First-principles data

## 6R-CaSi2 in R-3m
DFT-r2SCAN results
CIE L*: 71
colour parameter a*: -2
colour coordinate b*: -3
C* (CIELAB color): 4